HSE06 predicts that hexagonal Ba₂CuAu in P6₃/mmc, #194 (-1.5% uniaxial strain parallel to [1-100]) has a DOS near EF (about ±0.2 eV) of 0.510 states/eV per atom, an E_strain of 1.023 meV atom⁻¹ and a uniaxial stress σ (positive in tension) of -0.542 GPa.
r²SCAN + spin-orbit coupling gives triclinic Sc(NH₃)Cl₃ in P-1, #2 a spin splitting of the valence band of 0.00 meV, a valence-band spin-splitting coefficient α of 0.00 eV Å, a conduction-electron spin splitting of 0.00 meV and a conduction-band spin-splitting constant α of 0.00 eV Å.
r2SCAN predicts that orthorhombic Zr₂InB₂ in Cmmm, #65 has a perceptual lightness L* of 78, an a* coordinate in CIELAB color space of -1, a CIE b* of 1 and a CIELAB chroma C* of 1.
r²SCAN+rVV10 predicts that KCaBr3 in Cmcm has a DOS effective mass md* of the conduction band of 0.92 m_0, a CB effective density of states at 300 K of 2.2e+19 cm^-3, an energy separation to the next conduction band of 0.11 eV, a hole mass of 2.3 m_0, an effective hole mass for density of states calculations of 2.2 m_0 and an effective DOS Nv (T = 300 K) of 7.9e+19 cm^-3.
r²SCAN with HSE06 band edges predicts that a magnesium dopant on a lutetium site (Mg(Lu)) in triclinic Lu₂Ge₂O₇ (lutetium pyrogermanate) in P-1, #2 (on the 2i (0.23, 0.45, 0.24) site) (remark: further charges may be stable) has a charge-state transition level (0/-) referenced to the VBM of 1.38 eV and a charge-state transition level (0/-) under the CBM of 3.92 eV.
r2SCAN predicts that an iron dopant on a cobalt site (Fe(Co)) (site 2 of 4) in trigonal Zr₃Co₈In in P3m1, #156 (sublattice concentration 1/24) has a lattice parameter a of 4.910 Å, a lattice parameter c of 8.041 Å, an avg. dopant–NN distance (6 neighbors) of 2.492 Å and a volumetric strain based on volume per atom of 0.326 %.
r2SCAN predicts that tetragonal Ca₄Ag₃Au in P4/mmm, #123 (remark: metallic, and in good metals electrons carry most of the heat) has a bulk-to-shear modulus ratio of 2.64, a longitudinal speed of sound of 3.38 km s⁻¹, a transverse wave speed cT of 1.69 km s⁻¹, a Debye velocity of 1.90 km s⁻¹, a Debye temperature θD of 194 K and a minimum lattice thermal conductivity of 0.44 W/m-K.
r2SCAN gives trigonal GdGeSbO₆ in P312, #149 a Vzz at the Gd nucleus of -9.43 ×10²¹ V/m², a quadrupole asymmetry parameter for gadolinium of 0.00, an absolute value of the nuclear quadrupole coupling constant of gadolinium of 290 MHz, a highest nuclear quadrupole resonance frequency of gadolinium of 145 MHz, a Vzz at the Ge nucleus of 1.20 ×10²¹ V/m² and a quadrupole asymmetry parameter for germanium of 0.00.
r²SCAN+rVV10 gives monoclinic InSiSe₃ in C2/m, #12 a formation energy relative to the convex hull of 112 meV atom⁻¹, a cohesive energy Ec of 3.62 eV/atom and a mass density of 4.98 g/cc.
r2SCAN gives tetragonal CrPd₅Bi in P4/mmm, #123 an E_form of -0.18 eV/atom.
r²SCAN+U gives tetragonal RbAcMo₂O₇ in P4/mmm, #123 an ab-plane hole mass of 1.5 m_0.
r2SCAN gives Pd6BiSb2 in P-62m an Im ε_inter at ħω = 3 eV of 11 and an Im ε_inter at ħω = 5 eV of 8.0.